Calculated properties

Within r2SCAN meta-GGA, BaPtSi in P213 is found to have a Tc (μ* = 0.10) of 0.00 K and a Tc (μ* = 0.16) of 0.00 K.
TiAl3-type TaPd₃ was studied in r2SCAN meta-GGA, where its Tc (μ* = 0.10) equals 0.00 K and its Tc (μ* = 0.16) equals 0.00 K.
Within r2SCAN meta-GGA, tetragonal La₃Ni₂B₂N₃ in #139 is found to have a Tc (μ* = 0.10) of 2.5 K and a Tc (μ* = 0.16) of 0.64 K.
Within PBEsol+SOC, orthorhombic platinum silicide (PtSi₂) in #58 is found to have a Tc (μ* = 0.10) of 0.57 K and a Tc (μ* = 0.16) of 0.00 K.